Calculated properties

* α-Bi2O3 (P21/c), on the r2SCAN structure: evGW0 calculated band gap 3.67 eV [observed: band gap = 2.84 eV (α, powder)]
* orthorhombic BaAgIn₃ (Cmcm, No. 63): r2SCAN meta-GGA plasma frequency 4.66 eV, rms Fermi velocity 7.56 ×10⁵ m/s, resistivity times mean free path 18.3 ×10⁻¹⁶ Ω m², lowest plasma frequency 4.15 eV, highest plasma frequency 5.09 eV, resistivity times mean free path along best axis 15.7 ×10⁻¹⁶ Ω m²
* tetragonal Sc₂VRu₅Si₂ (P4/mbm, No. 127): r2SCAN meta-GGA interband ε2 (3 eV) 25, interband ε2 (5 eV) 11
* a-Al₂₅Hf₁₂.₅O₆₂.₅, substitutional nitrogen on the oxygen site, site-to-site average: HSE06 hybrid DFT (remark: this method missed its lab check; a learned potential made the glass) vertical level above valence band (charge 0 to -1) 3.76 eV, vertical level below conduction band (charge 0 to -1) 1.97 eV, vertical level above valence band (charge -1 to 0) 0.58 eV, vertical level below conduction band (charge -1 to 0) 5.15 eV
* triclinic C₂₀H₁₂Br₂N₂ (P1̄, No. 2): r2SCAN+rVV10 distance to the next valence band 0.02 eV
* Cu3Fe4(PO4)6 (P-1): r2SCAN+U shear modulus 55.6 GPa, Young's modulus 144 GPa, Poisson ratio 0.30, density 4.01 g/cm³, hydrostatic bulk modulus 114 GPa, universal anisotropy index 0.86
* mullite-type Bi₂Ga₂Al₂O₉: r2SCAN meta-GGA rms displacement at 298 K (Bi, a) 0.071 Å, rms displacement at 298 K (Bi, b) 0.066 Å, rms displacement at 298 K (Bi, c) 0.084 Å, rms displacement at 298 K (Ga, a) 0.072 Å, rms displacement at 298 K (Ga, b) 0.069 Å, rms displacement at 298 K (Ga, c) 0.057 Å
* hexagonal BaRh₃Cu₂ (P6/mmm, No. 191): r2SCAN meta-GGA shear modulus 50.0 GPa, Young's modulus 132 GPa, Poisson ratio 0.32, density 9.14 g/cm³, hydrostatic bulk modulus 125 GPa, universal anisotropy index 0.12
* orthorhombic In₅Te (Cmmm, No. 65): r2SCAN meta-GGA states at the Fermi level per eV per atom of its element (In 5s) 0.10, states at the Fermi level per eV per atom of its element (In 5p) 0.33, states at the Fermi level per eV per atom of its element (Te 5s) 0.049, states at the Fermi level per eV per atom of its element (Te 5p) 0.29
* rhombohedral Pb₂ZrTiO₆ (R3m, No. 160), interstitial iron: HSE06 hybrid DFT (remark: further charges may be stable) zero phonon line (electron capture at charge +3) 1.99 eV, mean phonon energy (electron capture at charge +3) 68 meV
* cubic LiHfIrSi (F4̄3m, No. 216): RPA@r2SCAN energy of formation -0.79 eV per atom
* monoclinic C₆H₆CaCl₂N₂O (Pc, No. 7), free carriers (electrons): HSE06 with spin–orbit coupling Seebeck coefficient at 900 K (doping 1e+18 per cm³) -719 μV/K, Seebeck coefficient at 900 K (doping 1e+19 per cm³) -521 μV/K, Seebeck coefficient at 900 K (doping 1e+20 per cm³) -322 μV/K, Seebeck coefficient at 900 K (doping 1e+21 per cm³) -125 μV/K
* rhombohedral ZnNiO₂ (101̄1) (R3̄m, No. 166), a half-occupied layer of Zn termination above O: r2SCAN+U moment within spheres of topmost atoms (Ni) 1.64 μB
* cubic Ta₃V₃C (Fd3̄m, No. 227): r2SCAN meta-GGA states at Fermi level with spin-orbit coupling 0.81 per eV per atom, cohesive energy with spin-orbit coupling 6.64 eV/atom
* orthorhombic SrPd₄Si (Pmma, No. 51): r2SCAN meta-GGA mean interband ε2 from 800 to 2500 nm 35
* Li(NH3)B3H8 (Cc): r2SCAN+rVV10 mean electron mass 1.10 electron masses